orthorhombic ScGe3N5 (Pnma, orthorhombic) was studied in DFT-r2SCAN, where its D_calc equals 4.93 g/cc, its energy above the lowest-energy combination of other phases equals 72 meV per atom and its energy of cohesion equals 4.94 eV per atom.